Q: What does HSE06+D3(BJ) give for TaMo$_3$S$_7$Se [P3m1, No. 156]?
A: The volume of the unit cell (Z = 1) is 207.6 Å³.

Task: estimate the PET-MAD-S 1.6 (machine-learned potential) result for Mg$_3$NP [Pm$\bar{3}$m, No. 221].
Answer: conventional cell volume 70.88 Å³ and number of formula units Z 1

Q: What does DFT-PBEsol give for PdNiSi$_4$ [R$\bar{3}$m, No. 166]?
A: The cell volume (hexagonal axes) is 260.5 Å³ and the number of formula units Z is 3.

Q: What does PET-OMat-S (machine-learned potential) give for Sn$_3$S$_2$Se [I4/mmm, No. 139]?
A: The volume of the unit cell (Z = 2) is 311.0 Å³.

Q: What does DFT-PBE give for Sc2MnGe2 [P4/mbm]?
A: The unit cell volume (Z = 2) is 178.1 Å³.

Q: What does GFN1-xTB (tight binding) give for Ga$_3$Al$_2$As$_4$Sb [R3m, No. 160]?
A: The volume of the unit cell (hexagonal axes, 30 atoms) is 720.5 Å³.

Q: What does HSEsol give for TlCdBr3 [Pm-3m]?
A: The cell volume V (Z = 1) is 157.2 Å³.

Q: What does PET-OMat-S (machine-learned potential) give for VCo$_2$ [Immm, No. 71]?
A: The unit cell volume is 68.12 Å³, the number of atoms in the cell is 6 and the volume per atom is 11.35 Å³.

Task: estimate the r2SCAN+rVV10 result for K$_2$PaPuSe$_4$ [P2/m, No. 10].
Answer: conventional cell volume (8 atoms) 238.4 Å³

Task: estimate the mBEEF result for ordered HfTe$_{0.5}$Se$_{0.5}$ [Pc, No. 7].
Answer: cell volume 166.4 Å³ and number of atoms in the cell 8

Q: What does revTPSS give for rutile GeO2 [P42/mnm]?
A: The unit cell volume is 56.06 Å³ and the number of atoms in the cell is 6.

Task: estimate the r2SCAN+U result for K2Mn2V9O17 [P21/m].
Answer: unit cell volume 733.8 Å³, number of formula units Z 2 and volume per atom 12.23 Å³

Task: estimate the DFT-r2SCAN result for Mo$_3$PdN [Pm$\bar{3}$m, No. 221].
Answer: unit cell volume (5 atoms) 68.05 Å³

Q: What does DFT-HSE06 give for Ba$_3$Ta$_4$O$_{12}$ [Im$\bar{3}$m, No. 229]?
A: The unit cell volume (38 atoms) is 525.5 Å³.

Q: What does vdW-DF-cx give for TlTaSBr$_4$ [C2, No. 5]?
A: The unit cell volume is 407.7 Å³ and the number of formula units Z is 2.

Q: What does DFT-r2SCAN give for MgPd$_2$Ga [I4/mmm, No. 139]?
A: The unit cell volume (Z = 4) is 238.2 Å³.